Computed values

neodymium phosphate (NdPO4) (P21/c, No. 14), temp. 600 K | r²SCAN | frequency below which heat is carried in 100 nm grains (50%): 70 cm-1 | frequency below which heat is carried in 100 nm grains (90%): 487 cm-1
B11 TiAg (P4/nmm, No. 129), (101) face, d_slab = 13.5 Å | HSE | calculated band gap: 0.0 eV
ZrPdPtAl (F-43m) | r²SCAN | states at the Fermi level per eV per atom of its element (Zr 4d): 0.89 | states at the Fermi level per eV per atom of its element (Pd 4d): 0.38 | states at the Fermi level per eV per atom of its element (Pt 5d): 0.35 | states at the Fermi level per eV per atom of its element (Al 3p): 0.42
Mg4O3(OH)2 (P-3m1, No. 164) | r2SCAN+rVV10 | shear modulus: 80 GPa | Young's modulus: 191 GPa
TlBiCr2O8 (P-3, No. 147) | r²SCAN | hole mass (in the ab plane): 6.0 m_e | hole mass (along c): 2.4 m_e
Hf4CuZn (P4/mmm) | r²SCAN | resistivity times mean free path along worst axis: 31.9 ×10⁻¹⁶ Ω m²
2H-tin disulfide, chlorine substituting for sulfur (Cl(S)) | HSE (remark: further charges may be stable) | transition level above valence band (+1/0): 2.35 eV | transition level below conduction band (+1/0): 0.05 eV
alumotantite (aluminum tantalate), tantalum antisite on the aluminum site (Ta(Al)) | DD-RSH-CAM (remark: further charges may be stable) | transition level above valence band (+2/0): 4.93 eV | transition level below conduction band (+2/0): 1.24 eV | transition level above valence band (0/-2): 5.37 eV | transition level below conduction band (0/-2): 0.80 eV
melt-quenched amorphous NbLaOx (Nb:La = 67:33) | r2SCAN+rVV10 (remark: a learned potential made the glass) | Cahill-Pohl minimum thermal conductivity at 300 K: 0.80 W/(m K) | Cahill-Pohl minimum thermal conductivity at high temperature: 0.87 W/(m K) | longitudinal speed of sound: 4.58 km/s | transverse speed of sound: 2.32 km/s
Sb2TeSe2 (R3m, No. 160), nitrogen substituting for tellurium (N(Te)) | r2SCAN+rVV10 with HSE06 band edges | transition level above valence band (0/-1): 0.00 eV | transition level below conduction band (0/-1): 0.64 eV
Ag3TlHfS4 (P-43m, No. 215) | GGA-PBEsol | volume: 26 Å³ per atom
YHf2In4 (I4/mmm, No. 139) | r²SCAN | unscreened plasma energy of free electrons: 3.67 eV | least unscreened plasma energy over polarisations: 3.22 eV | lowest plasmon: 13.28 eV | sunlight absorbed by an opaque piece: 46 % | daylight through a 10 nm film: 24 % | width of hyperbolic range: 0.00 eV
Tl2Cd3Cl8 (C2/m, No. 12) | r2SCAN+rVV10 | electron density of states mass: 0.56 m_e | effective density of conduction states at 300 K: 1e+19 per cm³ | distance to the next conduction band: 0.33 eV | hole mass: 1.8 m_e | hole density of states mass: 4.3 m_e | effective density of valence states at 300 K: 2.2e+20 per cm³
Y2TeS2 (P-3m1, No. 164) | HSE06+D3 | net moment: 0.0 μB per atom
Mg5In2Sn2 (C2/m) | r²SCAN | elastic constant (C11): 71.4 GPa | elastic constant (C12): 29.5 GPa | elastic constant (C13): 38.9 GPa | elastic constant (C22): 74.4 GPa | elastic constant (C23): 30.2 GPa | elastic constant (C33): 67.4 GPa
La2Ni3ZnSn4 (P-4m2) | r²SCAN | mean Bader basin volume (La): 22.8 Å³ | mean Bader basin volume (Ni): 17.1 Å³ | mean Bader basin volume (Zn): 16.8 Å³ | mean Bader basin volume (Sn): 23.7 Å³
Sc2Zr3C4 (C2/m, No. 12) | r²SCAN | shear modulus: 118 GPa | Young's modulus: 284 GPa | Poisson ratio: 0.20 | density: 5.21 g/cm³ | hydrostatic bulk modulus: 157 GPa | universal anisotropy index: 0.06
Sc4HfAl5 (P4/mmm, No. 123) | r²SCAN | sizes of spin moments (with spin-orbit coupling, Sc): 0.25 μB
Sc3AlC2 (P63/mmc) | r²SCAN (remark: the magnetic order is undecided) | largest atomic moment: 0.19 μB | magnetisation: 0.12 T | size of the spin polarisation at Fermi level: 67 % | lead of parallel spins over the best other order: 3 meV per magnetic atom
BaCuIrO6 (C2, No. 5) | r²SCAN | elastic constant (C46): -9.0 GPa
NaPbVCl6 (P312, No. 149) | r2SCAN+U+rVV10 | sizes of spin moments (with spin-orbit coupling, V): 1.75 μB
YMgPt4Al2 (R-3m, No. 166) | r²SCAN | states at the Fermi level per eV per atom of its element (Y 4d): 0.81 | states at the Fermi level per eV per atom of its element (Pt 5d): 0.20 | states at the Fermi level per eV per atom of its element (Al 3p): 0.41
Cu2HgSnSTe3 (Cm), at 4.5 GPa | GGA-PBEsol | density of states within about 0.2 eV of the Fermi level: 0.063 states/eV per atom
KMg4Sb3 (R-3m, No. 166) | GGA-PBEsol | calculated smallest direct gap: 0.711 eV
Th3Si2 (P4/mbm, No. 127) | r²SCAN | states at the Fermi level per eV per atom of its element (Th 6d): 0.92 | states at the Fermi level per eV per atom of its element (Th 5f): 0.24 | states at the Fermi level per eV per atom of its element (Si 3p): 0.14
Fm-3m CaF2(110) on F-43m HfPdSn(110) | r2SCAN+rVV10 | work of separation: 1.00 J/m² | shortest distance across: 2.00 Å | interface dipole: -2.62 eV
Ba3Sr3As4P2 (P-62m) | r2SCAN+rVV10 and r2SCAN | electron Frohlich coupling: 0.897 | electron polaron binding: 21 meV | electron polaron mass: 0.36 m_e | hole Frohlich coupling: 1.20 | hole polaron binding: 28 meV | hole polaron mass: 0.87 m_e
Sr4PdZn (C2/c, No. 15) | r²SCAN | net moment: 0.1 μB per atom
NaEuAg2In4 (Amm2) | r²SCAN | nearest neighbours (Ag–In): 2.84 Å | nearest neighbours (Na–Ag): 3.06 Å | nearest neighbours (Eu–Ag): 3.12 Å
La2Sc2As2O (I4/mmm) | r²SCAN | calculated band gap: 0.0 eV
Ba2CaO3 (P-3m1, No. 164), interstitial magnesium (Mg(i)) | a hydrogen-like model (on r2SCAN's band mass) (remark: a hydrogen-like estimate) | defect's donor level, below the conduction-band bottom: 0.01 eV | defect's deepest level, from the nearer band edge: 0.02 eV
Li4BaSb2 (R-3m) | HSE | calculated least direct gap: 1.70 eV